First-principles data

| formula | space group | functional | remark | M$_{tot}$ per f.u. [μB] |
|---|---|---|---|---|
| ScHSe | P$\bar{6}$m2, hexagonal | r²SCAN | - | 0.00 |
| PuSb | Fm-3m | GGA-PBEsol | other calculations of this phase find no net moment | 5.01 |
| MnCaLi$_{3}$N$_{3}$ | R$\bar{3}$, rhombohedral | r²SCAN | - | 0.00 |
| B2 YAu | Pm-3m | r²SCAN | - | 0.00 |
| rutile VO2 | P42/mnm | GGA-PBE | - | 0.99 |
| Fe2Pd2Ni3Pt3 | P1 | GGA-PBEsol | another spin order may be lower | 9.60 |
| RuCo$_{3}$Ca$_{6}$O$_{12}$ | R32, rhombohedral | r²SCAN+U | - | 0.00 |
| Fe$_{2}$BiTiO$_{6}$ | R3, rhombohedral | GGA-PBE | - | 0.12 |
| TiVO3 | R3c | vdW-DF-cx | not the ground state | 2.48 |
| NiCoFe$_{2}$ | F222, orthorhombic | HSE06 | another spin order may be lower | 8.78 |
| ReKCl$_{6}$ | P4$_{2}$/m, tetragonal | r²SCAN | - | 2.0 |
| NiLaBaAsO$_{6}$ | Cm, monoclinic | HSE06 | another spin order may be lower | 2.0 |
| TaGaBa$_{4}$O$_{8}$ | Cmmm, orthorhombic | HSE06 | - | 0.00 |
| MgFeO(BO3) | Pnma | r²SCAN+U | - | 0.00 |
| AgPd$_{2}$H$_{2}$ | P$\bar{3}$m1, trigonal | r²SCAN | - | 0.00 |
| CaTi2O4 | Cmcm | r²SCAN | - | 0.00 |